Computed values

r2SCAN+rVV10 with HSE06 band edges run on cubic C (110)/Rh2S3 (010) heterojunction finished: VBO (C relative to Rh2S3) = -1.15 eV, CBO (C relative to Rh2S3) = 3.01 eV
r2SCAN+rVV10 with HSE06 band edges run on P-4m2 Si3Ge(112) [diamond structure (110)] on P-43m Cu3NbSe4(110) finished: VBO (Si3Ge relative to Cu3NbSe4) = 0.81 eV, CBO (Si3Ge relative to Cu3NbSe4) = -0.51 eV
r2SCAN+rVV10 with HSE06 band edges run on R-3m KDyS2(10-11) on Fd-3m Si(100) (remark: 4f levels left out) finished: VBO (KDyS2 relative to Si) = -1.78 eV, CBO (KDyS2 relative to Si) = 0.263 eV
r2SCAN+rVV10 with HSE06 band edges run on Cmc21 SrBi2Ta2O9(100) on Amm2 BaTiO3(100) finished: VBO (SrBi2Ta2O9 relative to BaTiO3) = 0.477 eV, CBO (SrBi2Ta2O9 relative to BaTiO3) = 0.698 eV
r2SCAN+rVV10 with HSE06 band edges run on tetragonal HfO2 (101)/Bi2Te2S (0001) heterojunction finished: VBO (HfO2 relative to Bi2Te2S) = -2.62 eV
HSE06 hybrid DFT run on AgAlSe2 (110)/AgInS2 (110) heterojunction, lattice match 2 (remark: not checked against measurements) finished: VBO (AgAlSe2 relative to AgInS2) = 0.01 eV, CBO (AgAlSe2 relative to AgInS2) = 0.87 eV